First-principles data

r²SCAN run on tetragonal SrAg2Si2(101) slab [I4/mmm], outermost layer a half layer of Sr, subsurface Ag finished: outer atoms move out from slab middle (Sr) = -0.21 Å
r2SCAN+rVV10 run on NpCl3 [P63/m] finished: sizes of spin moments (with spin-orbit coupling, Np) = 3.63 μB
r2SCAN+rVV10 run on tetragonal Cu6NbVTe8 [P-42m] finished: electron mass (in the ab plane) = 1.6 m_e, electron mass (along c) = 4.2 m_e
r²SCAN run on AgCrZrS4 [Imma], at 300 K finished: cubic forces at classical thermal displacements percent of harmonic = 20, four phonon percent of heat carrying phonons scattering = 11, tunnelling percent of conductivity = 9
r2SCAN+U run on monoclinic LiAgCoCl6 [C2/c] finished: formation energy = -0.9 eV per atom
r2SCAN+rVV10 run on monoclinic Li2PbThSe4 [P2/m] finished: mean Bader charge (Li) = 0.91 e, mean Bader charge (Pb) = 0.94 e, mean Bader charge (Th) = 2.22 e, mean Bader charge (Se) = -1.24 e
r²SCAN run on tetragonal ScRhZn2 [I4/mmm] finished: states at the Fermi level = 0.30 per eV per atom
PET-OMAD-S (machine-learned potential) run on monoclinic InGa3Al2As6 [Cm] finished: lowest optical phonon at the zone centre (negative if imaginary) = 39.12 cm⁻¹
r²SCAN run on hexagonal Ce2Ni12As7 [P-6] finished: states at the Fermi level = 0.60 per eV per atom
r²SCAN run on tetragonal YAgGa3 [I-4m2] finished: unscreened plasma energy of free electrons = 4.35 eV, least unscreened plasma energy over polarisations = 3.39 eV, lowest plasmon = 13.96 eV, sunlight absorbed by an opaque piece = 41 %, daylight through a 10 nm film = 20 %, width of hyperbolic range = 0.00 eV
r²SCAN run on LaIr2Sn2 [I4/mmm] finished: plasma frequency = 4.87 eV, rms Fermi velocity = 5.41 ×10⁵ m/s, resistivity times mean free path = 12.0 ×10⁻¹⁶ Ω m², lowest plasma frequency = 4.16 eV, highest plasma frequency = 5.18 eV, resistivity times mean free path along best axis = 10.5 ×10⁻¹⁶ Ω m²
GGA-PBEsol run on orthorhombic Mg2ZrO4 [Pbam] (remark: without LO-TO splitting) finished: highest zone-center phonon = 706 cm⁻¹